Calculated properties

Cu8Ti15SbO40 [#1] by DFT-HSE06 -> calculated energy band gap 1.27 eV
SiC [#156] by DFT-r2SCAN -> n-type DOS effective mass 0.87 m_0, conduction-band effective DOS at room temperature 2e+19 cm⁻³, ΔE to next CB 1.09 eV, hole effective mass m_h* 0.94 m_0, effective hole mass for density of states calculations 2.3 m_0, effective valence band density of states (300 K) 8.6e+19 cm⁻³ [observed: SiC (6H, P63mc): hole mass = 1 m_e (p-type, Hall measurements)]
TiZr2SSe5 [#156], on the lattice of TiPt2SSe5 by r²SCAN+rVV10 -> density of states within about 0.2 eV of the Fermi energy 0.147 states/eV per atom
CaAl2SiO6 [#9], valence-band holes by HSE06 + SOC (remark: The holes are so heavy that they may hop rather than move in bands, which the calculation assumes) -> absolute Seebeck coefficient S(T = 300 K) at doping level N = 1e+18 cm⁻³ 794 μV K⁻¹, absolute Seebeck coefficient S(T = 300 K) at doping level N = 1e+19 cm⁻³ 595 μV K⁻¹, absolute Seebeck coefficient S(T = 300 K) at doping level N = 1e+20 cm⁻³ 398 μV K⁻¹, absolute Seebeck coefficient S(T = 300 K) at doping level N = 1e+21 cm⁻³ 203 μV K⁻¹
HgInSBr [#156] by r²SCAN+rVV10 -> formation energy per atom -0.59 eV per atom
TaFe4Ga [#216] by DFT-r2SCAN -> plasma frequency 2.67 eV, square root of the mean-square Fermi velocity 2.79 ×10⁵ m/s, ρλ 21.5 ×10⁻¹⁶ Ω m², transport spin polarisation 26 %
Cr(100) (Im-3m)/TiN(100) (Fm-3m) interface by r²SCAN+rVV10 -> separation work 3.90 J m-2, d_min (film–substrate) 1.96 Å, interfacial contact potential 1.03 eV
CdInAsS [#160], (11-20) face, 12.7 Å film by HISS -> calculated minimum direct band gap 1.965 eV
ordered Cd0.75Zn0.25Te [#38], +3% uniaxial strain along [100] by bond-order (force field) -> wavenumber of the lowest-lying optical phonon at the Brillouin zone centre (negative if imaginary) 49.29 cm-1
SrNiPtZn2 [#63] by DFT-r2SCAN -> wavenumber of the lowest-lying optical phonon at the Brillouin zone centre (negative if imaginary) 49.37 cm-1
monoclinic CuF2 [#14] by DFT-r2SCAN -> ratio of bulk to shear moduli (K/G) 2.75, longitudinal elastic wave velocity (v_l) 5.05 km/s, transverse elastic wave velocity v_t 2.50 km/s, average sound velocity 2.81 km/s, Debye temperature θ_D 370 K, minimum lattice thermal conductivity κ_min 1.1 W/(m K)
SrMg11 [#141] by DFT-r2SCAN -> density of states at the Fermi level 0.32 per eV per atom
CsCoNpS3 [#63] by r²SCAN+rVV10 -> formation energy per atom -1.50 eV per atom
Gd2Ni3Si5 [#72] by DFT-r2SCAN -> density of states at the Fermi level 0.25 per eV per atom
NbPd2Au [#59] by DFT-r2SCAN -> wavelength at the reflectance minimum 400 nm, dip reflectivity R_dip 52 %
Zn2InSbN4 [#82] by DFT-HSE06 -> calculated direct gap E_g^dir 1.19 eV
Ca2AuIn7 [#115] by DFT-r2SCAN -> calculated band gap including spin-orbit coupling 0.00 eV
InAsTe [#62] by DFT-HSE06 -> calculated energy band gap 0.82 eV
C24H16S2 [#14], at 0.5 GPa by r²SCAN+D3(BJ)-ATM -> hole effective mass m_h* harmonically averaged over directions 2.290 m_0
CaFeTi(PO4)3 [#161], at 300 K by r²SCAN+U -> median v_g (heat carriers) 3.1 km/s
NiCoSe4 [#10] by r²SCAN+rVV10 -> N_3d(E_F) of Ni in states/(eV·Ni atom) 0.18, N_3d(E_F) of Co in states/(eV·Co atom) 0.37, N_4p(E_F) of Se in states/(eV·Se atom) 0.33
NaGaSe2 [#140], (100) face by r²SCAN+rVV10 -> specific surface energy 0.33 J m-2
double perovskite Sr2CeIrO6 by DFT-r2SCAN -> imaginary part of the dielectric constant due to interband transitions at 0.5 eV 21, imaginary part of the dielectric constant due to interband transitions at 0.75 eV 2.1, imaginary part of the dielectric constant due to interband transitions at 1 eV 0.24, imaginary part of the dielectric constant due to interband transitions at 1.25 eV 1.1, imaginary part of the dielectric constant due to interband transitions at 1.5 eV 3.3, imaginary part of the dielectric constant due to interband transitions at 2 eV 3.8
Y2MnC2 [#12] by DFT-r2SCAN -> density of states at the Fermi level 0.29 per eV per atom